Zr2NbC3 (space group P-3m1) | MACE-MPA-0 (machine-learned potential) | unit cell volume (Z = 1): 75.29 Å³
K2EuSi4O10F (space group P21/m) | r2SCAN | cell volume (Z = 4): 1085 Å³
Re3Ru2OsB9 (space group P6_3mc) | r2SCAN | cell volume: 285.3 Å³ | number of atoms in the cell: 30
Ge5Si (space group P-3m1) | GFN1-xTB (tight binding) | cell volume (Z = 2): 287.3 Å³
Hf5IrGa2 (space group I4/mmm) | PBEsol | conventional cell volume: 290.6 Å³ | number of formula units Z: 2
Ba2Ag2ZnO2Se2 (space group Cmce) | r2SCAN | unit cell volume (36 atoms): 740.9 Å³
RbLiTe (space group P4/nmm) | mBEEF | unit cell volume (Z = 2): 194.4 Å³ | volume per atom: 32.40 Å³
Be2Al3PN6 (space group P31m) | r2SCAN | cell volume V: 110.9 Å³ | number of atoms in the cell: 12 | volume per atom: 9.240 Å³
LaCrGe2 (space group Cmcm) | PBEsol | conventional cell volume (Z = 4): 331.6 Å³
B1 lead(II) selenide | PET-MAD-S 1.6 (machine-learned potential) | unit cell volume (Z = 4): 236.9 Å³
Ga3Al5Sb7As (space group P1) | r2SCAN | volume of the conventional unit cell (16 atoms): 455.4 Å³
Cs4K2Cd2O (space group C2/m) | r2SCAN | cell volume (18 atoms): 874.1 Å³
Cu2ScInW4O16 (space group C2) | HSE06 | volume of the conventional unit cell: 563.5 Å³ | number of formula units Z: 2
Na3AcO3 (space group Pm-3m) | r2SCAN | cell volume V (7 atoms): 124.5 Å³
L12 ZrRh3 | revPBE | unit cell volume (Z = 1): 62.72 Å³
BaY2Se3 (space group P-3m1) | optB86b-vdW | unit-cell volume (6 atoms): 160.4 Å³ | volume per atom: 26.73 Å³
KSb2O4 (space group Fd-3m) | r2SCAN+rVV10 | unit-cell volume: 959.8 Å³ | number of formula units Z: 8
InAl2Ga2As5 (space group Imm2) | r2SCAN | conventional cell volume: 476.7 Å³ | number of formula units Z: 2
Mo2S3 (space group P21/m) | PBE | unit-cell volume (Z = 2): 167.2 Å³
HfZr4N4 (space group C2/m) | r2SCAN | conventional cell volume (18 atoms): 240.1 Å³
InSbTe2 (space group C2/m) | HSEsol | cell volume V (8 atoms): 245.8 Å³
Cu3Se2S2 (space group I2_13) | r2SCAN | unit cell volume (Z = 4): 591.4 Å³ | volume per atom: 21.12 Å³
WV3O8 (space group Pmmm) | PBE | cell volume V: 125.5 Å³ | number of atoms in the cell: 12
Co3S4 (space group Fd-3m) | r2SCAN | unit cell volume: 842.8 Å³ | number of formula units Z: 8 | volume per atom: 15.05 Å³